NaYb(CO$_{3}$)$_{2}$ (Pmc2$_{1}$) | DFT-HSE06 | max abs(m) in Yb atomic spheres: 0.98 μ_B
C$_{2}$H$_{14}$CuF$_{8}$N$_{2}$O$_{4}$V$_{2}$ (P$\bar{1}$) | DFT-HSE06 | max abs(m) in Cu atomic spheres: 0.81 μ_B | max abs(m) in V atomic spheres: 0.73 μ_B | max abs(m) in O atomic spheres: 0.10 μ_B